First-principles data

K2Sr2Si2O7 (space group P-3) / GGA-PBE / cell volume (Z = 1) 231.7 Å³ / volume per atom 17.83 Å³
TiNi2Ge2 (space group I4/mmm) / MACE-MPA-0 (machine-learned potential) / cell volume 141.4 Å³ / number of atoms in the cell 10
(SOCl$_{2}$)(POCl$_{3}$) (space group P1) / r²SCAN+D4 / cell volume (18 atoms) 448.7 Å³
CdZnSSe (space group R3m) / r²SCAN+D4 / cell volume (hexagonal axes, 12 atoms) 285.3 Å³
NbSnPt$_{2}$Se$_{8}$ (space group P2/m) / r²SCAN+rVV10 / cell volume 279.4 Å³ / number of atoms in the cell 12
SrFe$_{2}$O$_{3}$(O$_{2}$) (space group Amm2) / r²SCAN+U / cell volume (Z = 2) 207.4 Å³
TaVAl (space group Imma) / r²SCAN / cell volume (Z = 4) 184.4 Å³
Ga$_{6}$TeSe$_{3}$S$_{2}$ (space group Cm) / PET-MAD-S 1.6+D3(BJ) (machine-learned potential) / cell volume 585.2 Å³ / number of formula units Z 2